Simulation summary

With LAK, we obtain for trigonal ScAlN<sub>2</sub> (space group P3m1, No. 156) a unit-cell volume of 50.60 Å³ and a number of atoms in the cell of 4.